DFT results

crystal  space group  theory  result
CsO3Cl  R3m, #160  DFT-LDA  volume of the conventional unit cell (hexagonal axes, Z = 3) 259.6 Å³
ordered MgBiS2I0.5Br0.5  Cm, #8  DFT (PBEsol)  volume of the conventional unit cell 481.3 Å³; number of atoms in the cell 20